Calculated properties

HSE06 gives conduction-band electrons in half-Heusler ErNiSb a max. power factor/τ (T = 300 K) of 21 ×10¹⁰ W/(m K² s), a max. power factor/τ (T = 600 K) of 53 ×10¹⁰ W/(m K² s) and a max. power factor/τ (T = 900 K) of 89 ×10¹⁰ W/(m K² s).
PBEsol predicts that tetragonal yttrium dicarbide has a B0 of 124 GPa.
r²SCAN predicts that Ca6Zn5Sn (Immm) has a mean Bader charge on calcium atoms of 1.30 e, a mean Bader charge on zinc atoms of -1.21 e and a mean Bader charge on tin atoms of -1.77 e.
r2SCAN+rVV10 gives Rb₂PtS₂ (Immm) (at 600 K) a median group speed of heat-carrying modes in the direction of best heat conduction of 2.2 km s⁻¹ and a median lifetime of heat-carrying phonons along the direction of highest thermal conductivity of 3.7 ps.
r2SCAN + SOC predicts that Li₆Be₃(BO₃)₄ (P1̄) has a spin splitting of the valence band of 0.00 meV, a valence-band spin-splitting coefficient α of 0.00 eV Å, a conduction-electron spin splitting of 0.00 meV and a spin-splitting coefficient αCB of 0.00 eV Å.
PET-MAD-S 1.6+D3(BJ) (machine-learned potential) predicts that stannite Cu₂HgSnTe₄ (+1.5% biaxial strain in the (100) plane) has a strain energy per atom of 1.670 meV atom⁻¹ and an average in-plane stress (tensile positive) of 0.618 GPa.
HSE06 predicts that cubic gadolinium pyrogermanate has a calculated electronic band gap of 4.7 eV.
PET-OMAD-S (machine-learned potential) gives BaBi (C2/m) a volume of 41 A^3/atom.
r²SCAN gives Ba2Ge3 (Cmcm) a mean Ba Bader volume of 30.0 Å3 and a mean Ge Bader volume of 30.1 Å3.
r2SCAN+rVV10 predicts that amorphous indium hafnium zinc oxide (In₀.₆₆Hf₀.₂₈Zn₀.₀₆O₁.₆₁) (remark: a learned potential made the glass) has a Cahill-Pohl minimum thermal conductivity at 300 K of 0.87 W/m·K, a high-temperature amorphous limit of thermal conductivity (Cahill–Pohl) of 0.96 W/m·K, a longitudinal acoustic velocity of 4.78 km s⁻¹ and a shear wave speed of 2.38 km s⁻¹.
r²SCAN predicts that alpha-magnesium sesquicarbide (at 600 K) has a median mean free path Λ of thermal energy carriers of 25 nm, a median heat-carrier speed of 4.3 km s⁻¹ and a τ_median of heat-conducting phonons of 5.2 ps.
r²SCAN gives Ga₁₂Al₆Sn (R3̄m) a bulk resistivity times mean free path along the axis where the product is largest of 12.6 ×10⁻¹⁶ Ω m².
r2SCAN+rVV10 predicts that YAlSe₃ (Pm) has a C46 of -3.0 GPa.
HSE06 gives Ti₃SnO₈ (Cmmm) a calculated direct gap Eg^dir of 3.36 eV.
r²SCAN predicts that Sc₂Ag (Cmcm) has a hyperbolic window width of 0.00 eV and an interband ε2 averaged over 800–2500 nm of 29.
r²SCAN predicts that calcite lutetium borate has a heat of formation of -3.3 eV atom⁻¹.